Simulation summary

- KLaPdO3 (C2/m): r²SCAN net magnetic moment 0.00 μB per formula unit
- Tl2Ra2O5 (Pbam): r²SCAN total spin moment 0.00 μB/formula unit